Rb2P3 in Fmmm by HSE06 -> calculated direct band gap 1.37 eV